Calculated properties

1. In4GaP4As (#44), (010) facet, 8.2 Å film: PBEsol surface electron affinity (EA) 4.03 eV
2. RuMo2S4 (#2), (100) facet, outermost layer S, subsurface MoS, from the bulk band edges: r2SCAN surface electron affinity (EA) 4.61 eV
3. La(H2PO2)3·H2O (#2), (01-1) facet, outermost layer H, subsurface H, 2 H, P and O, from the bulk band edges: r2SCAN+rVV10 surface electron affinity (EA) 0.80 eV
4. rock-salt cadmium sulfide (#225), (311) facet, outermost layer a half-occupied layer of S, subsurface Cd, from the bulk band edges: r2SCAN surface electron affinity (EA) 5.00 eV; vs lab value: CdS (P63mc): surface electron affinity = 4.5 eV